Computed values

crystal, space group, system, method, change of net moment [μB]
Bi6Cr2O15, Ccc2, "neutral Cr vacancy, Cr-rich", r2SCAN, 0.0
Sr₂CoWO₆, "P-1, no. 2", "neutral vacancy on the Co sublattice, Co-rich", r2SCAN+U, 5
Sr3Al3TaSi2O14, P321, "neutral Si vacancy, Si-rich", r2SCAN, 0.0
Cr2F5, C2/c, "neutral Cr vacancy, site 4c at 0.25 0.25 0, Cr-rich", r2SCAN+U, 6
Ca11Al14O32, C2, "neutral Ca vacancy, site 2a at 0 0 0, Ca-rich", r2SCAN, 0.0
Ba₂MnO₃, "C2/c, no. 15", "neutral vacancy on the Mn sublattice, Mn-rich", r2SCAN+U, 3